Calculated properties

r2SCAN+rVV10 run on BiCa₂OSbSr₂ in I4mm finished: constant-volume heat capacity at 50 K = 65.8 J/(mol K), constant-volume heat capacity at 100 K = 120.4 J/(mol K), constant-volume heat capacity at 200 K = 155.4 J/(mol K), constant-volume heat capacity at 298 K = 165.2 J/(mol K), constant-volume heat capacity at 600 K = 172.2 J/(mol K), constant-volume heat capacity at 1000 K = 173.6 J/(mol K)